First-principles data

CoTeSe [P3m1] | r2SCAN+rVV10 | layer thickness d (between outermost atomic centres) 2.87 Å | single-layer strain on separation from the parent crystal -4.4 % | bulk layer spacing d 5.37 Å | distance of closest approach between atoms of different layers 3.48 Å
LiGa(NH2)4 [P21] | r2SCAN+rVV10 | layer thickness d (between outermost atomic centres) 4.74 Å | bulk layer spacing d 5.57 Å | distance of closest approach between atoms of different layers 2.18 Å
C8H6FKO3 [P21/c] | r2SCAN+rVV10 | layer thickness d (between outermost atomic centres) 17.17 Å | bulk layer spacing d 17.61 Å | distance of closest approach between atoms of different layers 2.53 Å
BaIrGe [P4/nmm] | r2SCAN+rVV10 | layer thickness d (between outermost atomic centres) 5.53 Å | single-layer strain on separation from the parent crystal 0.0 % | bulk layer spacing d 9.62 Å | distance of closest approach between atoms of different layers 4.97 Å
Ni2VTeSe2 [P21/m] | r2SCAN+rVV10 | layer thickness d (between outermost atomic centres) 3.54 Å | bulk layer spacing d 6.50 Å | distance of closest approach between atoms of different layers 3.70 Å
Ta2CSb2 [R-3m] | r2SCAN+rVV10 | layer thickness d (between outermost atomic centres) 6.89 Å | single-layer strain on separation from the parent crystal 0.0 % | bulk layer spacing d 10.79 Å | distance of closest approach between atoms of different layers 4.32 Å